DFT results

PBEsol+DMFT gives Fe2Si (P-62m) (under an applied pressure of 3 GPa) an electronic heat capacity coefficient γ of 39.48 mJ/(mol K²).
r2SCAN gives AgZn2GaSe4 (I-42m) a vibrational entropy (50 K) of 48.0 J/(mol K), a vibrational entropy (100 K) of 120.8 J/(mol K), a vibrational entropy (200 K) of 232.0 J/(mol K), a vibrational entropy (298 K) of 306.4 J/(mol K), a vibrational entropy (600 K) of 442.4 J/(mol K) and a vibrational entropy (1000 K) of 543.2 J/(mol K).
r2SCAN gives TbCd3 (Cmcm) an energy above hull of 0.0 meV/atom, a states at Fermi level of 0.45 per eV per atom, an unenhanced Sommerfeld coefficient of 4.28 mJ/(mol K²) and a density of 8.84 g/cm³.
PBEsol+DMFT gives NbTaGe (Fmmm) an electronic heat capacity coefficient γ of 4.866 mJ/(mol K²).
r2SCAN gives BaNd2MnS5 (I4/mcm) an isochoric heat capacity (50 K) of 75.6 J/(mol K), an isochoric heat capacity (100 K) of 144.9 J/(mol K), an isochoric heat capacity (200 K) of 194.4 J/(mol K), an isochoric heat capacity (298 K) of 209.7 J/(mol K), an isochoric heat capacity (600 K) of 220.5 J/(mol K) and an isochoric heat capacity (1000 K) of 223.2 J/(mol K).
r2SCAN gives Bi2Ni3Se2 (R-3m) an energy above hull of 80 meV/atom, a cohesive energy of 3.52 eV/atom, a states at Fermi level of 0.44 per eV per atom, an unenhanced Sommerfeld coefficient of 7.21 mJ/(mol K²), a density of 9.39 g/cm³ and a formation energy with spin-orbit coupling of -0.122 eV/atom. Experiment gives Bi2Ni3Se2 (Bi2Ni3S2 type (parkerite), C2/m) a density of 9.21 g/cm³ (single crystal, X-ray density, X-ray diffraction).
r2SCAN gives Sn3AsP2 (I4/mmm) an energy above hull of 55 meV/atom, a cohesive energy of 3.24 eV/atom, a states at Fermi level of 0.31 per eV per atom, an unenhanced Sommerfeld coefficient of 4.44 mJ/(mol K²), a density of 6.15 g/cm³ and a formation energy with spin-orbit coupling of 0.000 eV/atom.
r2SCAN gives VMoRh3 (C2/c) an energy above hull of 75 meV/atom, a cohesive energy of 5.59 eV/atom, a states at Fermi level of 0.94 per eV per atom, an unenhanced Sommerfeld coefficient of 11.10 mJ/(mol K²) and a density of 10.83 g/cm³.